[DFT-r2SCAN] GaZn₈ (space group I4/mmm): optical dielectric constant (real part, 633 nm) = -36, optical dielectric constant (imaginary part, 633 nm) = 5.7
[DFT-r2SCAN] Ir₂YGeSi (space group P4/nmm): optical dielectric constant (real part, 633 nm) = -3.4, optical dielectric constant (imaginary part, 633 nm) = 17